DFT results

1. Zn2K3F7 in I4/mmm, no. 139, In dopant on a Zn site (InZn), growth conditions giving the lowest defect formation energy: r²SCAN with HSE06 band edges formation energy in the +1 charge state with the Fermi level at the valence band maximum -3.37 eV, formation energy in the 0 charge state with the Fermi level at the valence band maximum 2.18 eV, formation energy in the -1 charge state with the Fermi level at the valence band maximum 6.87 eV